Q: What does DFT (PBEsol) give for FeAu2Ag6 [P-1]?
A: The unit cell volume (Z = 1) is 146.2 Å³ and the volume per atom is 16.24 Å³.

Task: estimate the r2SCAN meta-GGA result for LiBa3Cu5Ag [P21/m].
Answer: unit cell volume 501.4 Å³ and number of formula units Z 2

Task: estimate the r2SCAN meta-GGA result for Hf₅Zr₃N₂ [Ibam, #72].
Answer: unit cell volume 742.4 Å³, number of formula units Z 4 and volume per atom 18.56 Å³

Q: What does DFT (PBEsol) give for Ba3Fe2PbO9 [P-3m1] (remark: not the ground state)?
A: The unit cell volume is 196.1 Å³ and the number of atoms in the cell is 15.

Q: What does PET-OMat-S (machine-learned potential) give for VTa₃Si₄ [Pmmm, #47]?
A: The unit cell volume (Z = 1) is 122.6 Å³.

Q: What does r2SCAN meta-GGA give for PbBiAuF8 [I-4]?
A: The unit cell volume is 446.8 Å³, the number of formula units Z is 2 and the volume per atom is 20.31 Å³.

Q: What does r2SCAN meta-GGA give for MgNb₂Rh₃Sb₃ [Cc, #9]?
A: The unit cell volume (36 atoms) is 708.8 Å³.

Q: What does MACE-MPA-0 (machine-learned potential) give for Y₂AsBi [P4/mmm, #123]?
A: The unit cell volume (4 atoms) is 114.0 Å³ and the volume per atom is 28.49 Å³.

Q: What does DFT (PBEsol) give for Ca₂SiF₈ [C2/m, #12]?
A: The unit cell volume (Z = 2) is 269.9 Å³ and the volume per atom is 12.27 Å³.

Task: estimate the DFT (PBE) result for VAlN [P4/nmm].
Answer: unit cell volume (Z = 2) 68.58 Å³

Task: estimate the r2SCAN meta-GGA result for Tl2Ba3O4 [R-3m].
Answer: unit cell volume (hexagonal axes, 27 atoms) 607.0 Å³

Q: What does DFT-LDA give for In₄GaAsBi₄ [Imm2, #44]?
A: The unit cell volume (20 atoms) is 669.3 Å³.